orthorhombic Ta₂WN₃ in Amm2, orthorhombic by r²SCAN -> unit-cell volume (12 atoms) 126.7 Å³, volume per atom 10.56 Å³
trigonal Ga₃N₂P in P3m1, trigonal by PET-OMat-S (machine-learned potential) -> unit-cell volume (6 atoms) 86.88 Å³